Calculated properties

* SrMgLaIn (P4mm), (110) surface, 11.1 Å film: r2SCAN+SOC work function 3.07 eV
* YWC2 (Pnma), (102) surface: r2SCAN work function 3.27 eV
* CrIr2Rh (Ama2), (100) surface, 8.5 Å film: PBEsol (remark: doubtful) work function 5.42 eV
* SrLaBi2S6 (P21/c), (010) surface, ending in S over S (out of BiS), Bi (out of BiS) and S: r2SCAN+rVV10 work function 4.00 eV